| compound | symmetry | case | theory | remark | result |
|---|---|---|---|---|---|
| InMoOF2 | P4/mmm | - | r2SCAN+U | - | m*$_{DOS}$ (electrons) 0.43 m0; conduction band effective density of states N$_{c}$ at 300 K 7.1e+18 cm⁻³; gap to the next-higher conduction band in the same spin channel 1.27 eV; m$_{h}$ 1.2 m0; density of states effective mass of holes 3.8 m0; effective density of states for holes at T = 300 K 1.8e+20 cm⁻³ |
| PbO$_{2}$ | Pnma | at 600 kelvin | r²SCAN | - | wavenumber below which modes carry 50% of the heat in a polycrystal with 100 nm grains 68 cm-1; wavenumber below which modes carry 90% of the heat in a polycrystal with 100 nm grains 342 cm-1 |
| GdAl$_{0.875}$Ti$_{0.125}$O$_{3}$ | Pnma | randomly substituted solid solution | r2SCAN+U | - | formation energy from the elements -3.64 eV/atom |
| ZrHf$_{3}$N$_{3}$ | R3m | point defect B$_{\mathrm{N}}$ (site 3 of 3), 1 in every 12 substituted | GGA-PBEsol | - | electronic DOS in a window of about ±0.4 eV centered on the Fermi energy 0.450 states/eV per atom |
| SnCu$_{6}$Ge | P4/mmm | - | LDA | - | electronic DOS in a window of about ±0.2 eV centered on the Fermi energy 0.324 states/eV per atom |
| zircon-type VYbO$_{4}$ | - | (1 1 0) slab, 7.4-Å-thick slab | r²SCAN | 4f levels left out; 4f moments left out | largest local spin magnetic moment μ$_{spin}$ 0.000 μB |
| InZrHfC | R3m | - | r²SCAN | - | avg. Im ε$_{inter}$ for λ from 800 to 2500 nm 24 |
| Al$_{2}$AsP | P$\bar{4}$m2 | point defect V$_{\mathrm{As}}$, growth conditions giving the lowest defect formation energy | r2SCAN with HSE06 band edges | further charges may be stable | defect formation enthalpy with the Fermi energy at midgap 2.63 eV |
| InPd$_{5}$P | P4/mmm | negative charge carriers (e⁻) | r2SCAN + SOC | The undoped crystal's own electrons and holes change the coefficient by 10 μV/K or more up to 10²¹ per cm³ at 300 K, up to 10²¹ at 600 K and up to 10²¹ at 900 K, and the second set's often at heavier doping and lower temperature too. Those values hang on the overlap, and on giving electrons and holes the same relaxation time. r2SCAN can close a real gap | absolute Seebeck coefficient S(T = 600 K) at doping level N = 1e+18 cm⁻³ -3 μV/K; absolute Seebeck coefficient S(T = 600 K) at doping level N = 1e+19 cm⁻³ -3 μV/K; absolute Seebeck coefficient S(T = 600 K) at doping level N = 1e+20 cm⁻³ -3 μV/K; absolute Seebeck coefficient S(T = 600 K) at doping level N = 1e+21 cm⁻³ -5 μV/K |
| Sn$_{4}$Al$_{2}$Sr$_{3}$ | C2/m | - | r²SCAN | - | cell volume per atom 29.7 Å³ per atom |
| PtVGe | P2$_{1}$/m | - | r²SCAN | The state that began with all its spins parallel has lost its moments, and lies 104 meV per spin above this order in r2SCAN, which is far less than parallel spins do in the model. So its spins don't follow the model, and none of these values can be relied on | antiferromagnetic ordering temperature 902 K; T$_{MF}$ 1530 K; Curie–Weiss temperature -1380 K; energy width of the spin-wave spectrum 620 meV; max. magnon speed 190 km s⁻¹; lowest spin-wave speed c$_{min}$ 58 km s⁻¹ |
| MoLa$_{3}$N$_{5}$ | I4/mcm | (1 1 2) slab, terminated by half a layer of La$_{4}$N$_{2}$, with 2 N beneath | r²SCAN | - | directionally averaged tensile surface stress -0.6 N/m |